Calculations on Ba6PtAu5 (Cmmm, No. 65) with r2SCAN yield a DOS at the Fermi level of 0.75 per eV per atom. With HSE06, we obtain for MgMn2Hg2Te5 (Imm2) a theoretical energy gap of 1.1 eV. Calculations on CaYIr4 (F-43m, No. 216) ((001)-plane biaxial strain: +3%, cell clamped out of plane) with r2SCAN (remark: without LO-TO splitting) yield a highest-frequency Γ mode without LO–TO splitting of 213 cm⁻¹. With r2SCAN+U, we obtain for BaYFe2O5(1 0 3) surface (P4/mmm, No. 123) (0.5 O (out of YO) termination above O, Ba and Fe, from the bulk band edges) a surface IP of 3.4 eV. Calculations on hafnium disulphide (R-3m, No. 166) (temp. 600 K) with r2SCAN+rVV10 yield a κ_L of 4.7 W/m-K, a lattice thermal conductivity κ_l in the absence of isotopic disorder of 4.8 W/m-K, a lattice thermal conductivity κ_L for 100 nm grains of 3.4 W/m-K, a lattice thermal diffusivity α_L of 2.7 mm²/s, a C_V/V of 1.78 MJ/(m³ K) and a heat-capacity-weighted anharmonic linewidth (% of frequency) of 6.5. With r2SCAN, we obtain for NpPS (Cm, No. 8) a Np-site μ_spin magnitude (incl. SOC) of 3.38 Bohr magnetons. Calculations on C17H13FN2OS (P-1) with r2SCAN+rVV10 yield an energy separation between the two highest valence bands of 0.25 eV. With r2SCAN, we obtain for AgBS2 (I-42d, No. 122) an ordinary refractive index of 2.693 and a n_c of 2.571. With rVV10, we obtain for TiSHCl (R3m, No. 160) an enthalpy of formation of -1.2 eV/atom. Calculations on C14H12MnN6O6 (P21/c) with r2SCAN+rVV10 yield a m_e* along b of 1.8 mₑ, an effective mass of electrons at an angle of 13° to [101] of 12 mₑ and an electron effective mass at 20° from the c axis of 32 mₑ. Calculations on Ba2Mg4AuGe3 (P-4m2, No. 115) with r2SCAN yield a density of states at the Fermi energy including spin-orbit interaction of 0.24 per eV per atom. Calculations on Ag6IrF12 (R-3, No. 148) with r2SCAN yield an enthalpy of formation of -1.4 eV/atom.